Calculated properties

compound; symmetry; method; remark; result
TlGe3SbTe5; Cm; r²SCAN+rVV10; -; net magnetic moment 0.00 μB/formula unit
HgCdZn(SH)S2Cl; P3m1; HSE06+D3; -; net moment per formula unit 0.00 μB
Mn3Co3Sn2; P4mm; DFT (PBEsol); not the ground state; total magnetic moment per formula unit 10.77 μB
chrysoberyl-type BeCr2O4; -; r²SCAN+U; -; total magnetic moment 0.00 μB per formula unit